DFT results

Ca2La3Pd4 (space group P2_1/c, no. 14) / r²SCAN / E above hull: 29 meV/atom / E_coh: 4.31 eV atom⁻¹ / electronic density of states at the Fermi level N(EF): 0.64 per eV per atom / unrenormalised electronic heat capacity coefficient: 13.68 mJ/(mol K²) / ρ_calc: 6.46 g/cm³
LaMnRuC2 (space group I-4m2) / r²SCAN / E above hull: 150 meV/atom / E_coh: 5.85 eV atom⁻¹ / electronic density of states at the Fermi level N(EF): 0.44 per eV per atom / unrenormalised electronic heat capacity coefficient: 5.25 mJ/(mol K²) / ρ_calc: 7.59 g/cm³